Calculated properties

With LDA, we obtain for Al1 Be1 In1 Se4 (I-4) a cell volume V (Z = 2) of 321.8 Å³. With r2SCAN, we obtain for Sc1 Te1 Zr1 (P4/nmm) a cell volume V (Z = 2) of 136.8 Å³ and a volume per atom of 22.79 Å³. With r2SCAN+U, we obtain for Ag4MgMo2Te8O24 (P1) a cell volume V (Z = 1) of 569.0 Å³. With HISS+SOC, we obtain for PdAuSn4 (P4/mmm) a cell volume V of 141.6 Å³ and a number of atoms in the cell of 6. With r2SCAN+U, we obtain for Mg2NiO3 (C2/m) a cell volume V (Z = 4) of 221.5 Å³. Calculations on Ni4 O8 Si1 Sn1 (F-43m) with rigid-ion Morse (force field) yield a cell volume V (56 atoms) of 589.9 Å³. Calculations on C3 N1 Zr4 (R-3m) with r2SCAN+rVV10 yield a cell volume V (hexagonal axes, Z = 3) of 306.7 Å³ and a volume per atom of 12.78 Å³. With PBEsol, we obtain for Ge2 O6 Ta1 Ti1 (P4/mmm) a cell volume V (10 atoms) of 121.3 Å³. With PET-OMat-S (machine-learned potential), we obtain for Ag2 Ce1 Mg4 Pt1 (R-3m) a cell volume V (hexagonal axes, 24 atoms) of 539.1 Å³. Calculations on La1 O3 Y1 (C2/m) with LDA yield a cell volume V of 282.2 Å³, a number of atoms in the cell of 20 and a volume per atom of 14.11 Å³. Calculations on Cu1 Ge1 Ti1 (P63mc) with PBEsol yield a cell volume V (Z = 2) of 84.33 Å³. With MACE-MPA-0 (machine-learned potential), we obtain for Al2 Nb1 Pt1 (I-4m2) a cell volume V of 125.1 Å³ and a number of atoms in the cell of 8. With r2SCAN, we obtain for Cu1 F7 Ir1 Na2 (Imma) a cell volume V (44 atoms) of 556.2 Å³ and a volume per atom of 12.64 Å³. Calculations on Al2 As1 Bi1 (P-4m2) with MACE-MPA-0 (machine-learned potential) yield a cell volume V of 111.3 Å³, a number of formula units Z of 1 and a volume per atom of 27.84 Å³. Calculations on Co1 Te1 (P63/mmc) with PBEsol yield a cell volume V of 66.84 Å³ and a number of formula units Z of 2. Calculations on Ge2 Mg1 Mn2 Zn1 (P4mm) with r2SCAN yield a cell volume V of 99.90 Å³ and a number of formula units Z of 1.